formula	symmetry	functional	result	experimental value
Ba2CoS3	Pnma, #62	r²SCAN	calculated direct gap E_g^dir 1.23 eV	-
Li2O4PbZn	Pc, #7	HSE	calculated direct gap E_g^dir 2.46 eV	-
AlF3	C2/c, #15	HSE	calculated direct gap E_g^dir 10.37 eV; ρ 3.13 g/cm3; decomposition energy ΔE_d (compound minus competing phases) 78 meV/atom	AlF3 (R-3c): band gap 11.0 eV (approximate value); AlF3 (trigonal, R-3c): density 3.1 g/cm³
O4SnTi	Pnc2, #30	HSE	calculated direct gap E_g^dir 4.71 eV	-
Ba2Cl6Sn	P-62m, #189	r²SCAN+rVV10	calculated direct gap E_g^dir 4.10 eV	-
Rb2SiH6	Fm-3m	HSE	calculated direct gap E_g^dir 3.58 eV	-
LiFe4Se4	Cmm2	r²SCAN	calculated direct gap E_g^dir 0.46 eV	-
CsCuMgTe2	Cccm, #66	HSE	calculated direct gap E_g^dir 2.76 eV	-
orthorhombic LaO4Ta	-	r²SCANh	calculated direct gap E_g^dir 4.85 eV; ρ 7.80 g/cm3; decomposition energy ΔE_d (compound minus competing phases) -53 meV/atom	-
AgCsO	I4/mmm, #139	HSE	calculated direct gap E_g^dir 2.76 eV	-
Be2CsO3Rb	C2/m, #12	HSE	calculated direct gap E_g^dir 3.75 eV	-
BS3Tl	P21/c, #14	HSE	calculated direct gap E_g^dir 2.80 eV	-